{"compound": "Ba4Bi5Ge2", "space_group": "P2/m, No. 10", "method": "r2SCAN+rVV10", "formation energy from the elements [eV per atom]": -0.78}
{"compound": "MoP", "space_group": "Pnma, No. 62", "method": "r2SCAN", "electron-phonon coupling strength": 0.45, "proportion of the total e-ph coupling strength λ carried by the three lowest-lying branches [%]": 24, "SC transition temperature (Tc) [K]": 1.0, "T_c^aniso [K]": 1.1, "critical temperature T_c estimated with McMillan's equation [K]": 1.2, "Allen–Dynes T_c [K]": 1.2}
{"compound": "HfO6RhSr2", "space_group": "C2/m, No. 12", "method": "r2SCAN", "computed VBM-to-CBM gap of the insulating spin channel [eV]": 2.30}
{"compound": "Al3AuLa3", "space_group": "C2/m, No. 12", "method": "r2SCAN", "B_0 [GPa]": 50}
{"compound": "C22H28Cd3N2O14P2", "space_group": "P-1, No. 2", "method": "r2SCAN+rVV10", "modulus of rigidity (G) [GPa]": 13.8, "Young's modulus [GPa]": 36.1, "Poisson's ratio": 0.31, "mass per unit volume [g cm⁻³]": 2.48, "bulk modulus under hydrostatic loading [GPa]": 25.9, "universal anisotropy": 2.4}
{"compound": "ordered AlAs0.8Sb0.2", "space_group": "I-4m2, No. 119", "method": "PET-OMat-S+D3(BJ) (machine-learned potential)", "remark": "without LO-TO splitting", "ω_max(Γ) [cm^-1]": 385}
{"compound": "As2O4Sr(100)", "space_group": "C2, No. 5", "system": "terminated by 2 As over 2 O, from the bulk band edges", "method": "HSE06", "surface electron affinity (EA) [eV]": 1.52}
{"compound": "Ba2W3O10", "space_group": "C2/m", "system": "(001) surface, ending in WO2 over 2 O, from the bulk band edges", "method": "r2SCAN+U", "surface electron affinity (EA) [eV]": 4.84}